Calculated properties

Sr2CuSe2O6Cl2 in P21/c was studied in HSE06, where its calculated bandgap equals 3.69 eV.

Within r2SCAN, InS in Pnnm (for T = 600 K) is found to have a Λ_median of heat-carrying phonons of 48 nm, a median group velocity vg of the heat carriers of 1.9 km/s and a median τph (heat carriers) of 23 ps.